When an O_N center in sinoite (disilicon dinitride oxide) is calculated with PBE0, the metastable trap level Et − Ev (1+/0) is 5.06 eV, the metastable trap level Et − Ev (0/1−) is 4.84 eV and the metastable trap level Et − Ev (1−/2−) is 6.78 eV.
When C12H16BrFN2Pd (P-1) is calculated with r2SCAN+rVV10, the H–Br nearest-neighbor distance is 2.44 Å.